Simulation summary

compound & symmetry & case & method & remark & result \\
\hline
Sc2WO6 & P42/mnm & N on O's site, site 8j at 0.31 0.31 0.35 & r²SCAN with HSE06 band edges & - & number of unpaired electrons per defect of charge 0 1; number of unpaired electrons per defect of charge -1 0.00 \\
CuLaSe$_2$ & P2$_1$/c, No. 14 & La on the Cu site & r²SCAN with HSE06 band edges & - & number of unpaired electrons per defect of charge +2 0.00; number of unpaired electrons per defect of charge +1 1 \\
ZrCuKS$_3$ & Cmcm, No. 63 & H interstitial defect & r²SCAN with HSE06 band edges & - & number of unpaired electrons per defect of charge +1 0.00; number of unpaired electrons per defect of charge 0 1; number of unpaired electrons per defect of charge -1 0.00 \\
Sc$_2$GeTe$_4$ & C2/m, No. 12 & Sc self-interstitial & r²SCAN+rVV10 with HSE06 band edges & further charges may be stable & number of unpaired electrons per defect of charge +3 0.00; number of unpaired electrons per defect of charge +2 1 \\
Ca3AlN3 & P21/c & Al vacancy & r²SCAN with HSE06 band edges & further charges may be stable & number of unpaired electrons per defect of charge +3 0.00; number of unpaired electrons per defect of charge 0 1; number of unpaired electrons per defect of charge -3 0.00 \\
LaSb$_3$O$_9$ & Cmcm, No. 63 & F on the O site, 8f (0, 0.16, 0.62) & r²SCAN with HSE06 band edges & further charges may be stable & number of unpaired electrons per defect of charge +1 0.00; number of unpaired electrons per defect of charge 0 1 \\
silicon diselenide & P2$_1$/c, No. 14 & Br on the Se site, crystallographic site 4e, x/a = 0.49, y/b = 0.19, z/c = 0.73 & r²SCAN+rVV10 with HSE06 band edges & - & number of unpaired electrons per defect of charge +1 0.00; number of unpaired electrons per defect of charge 0 1; number of unpaired electrons per defect of charge -1 0.00 \\
BeNa$_2$B$_2$O$_5$ & C2/c, No. 15 & Be self-interstitial & r²SCAN with HSE06 band edges & - & number of unpaired electrons per defect of charge +2 0.00; number of unpaired electrons per defect of charge 0 0.00; number of unpaired electrons per defect of charge -1 1 \\
calcite-type indium borate & - & Sn on the In site & r²SCAN with HSE06 band edges & further charges may be stable & number of unpaired electrons per defect of charge +1 0.00; number of unpaired electrons per defect of charge 0 1 \\
ZrPtBa$_2$O$_6$ & Fm$\bar{3}$m, No. 225 & F on the O site & r²SCAN with HSE06 band edges & - & number of unpaired electrons per defect of charge +1 0.00; number of unpaired electrons per defect of charge 0 1; number of unpaired electrons per defect of charge -1 0.00 \\
Bi2W2O9 & Pbcn & Co on W's site & r²SCAN with HSE06 band edges & further charges may be stable & number of unpaired electrons per defect of charge +2 5; number of unpaired electrons per defect of charge +1 4; number of unpaired electrons per defect of charge -2 5; number of unpaired electrons per defect of charge -4 3 \\
ordered AlSb$_{0.25}$As$_{0.75}$ & P$\bar{4}$3m, No. 215 & Mg on the Al site & r²SCAN+rVV10 with HSE06 band edges & further charges may be stable & number of unpaired electrons per defect of charge 0 1; number of unpaired electrons per defect of charge -1 0.00 \\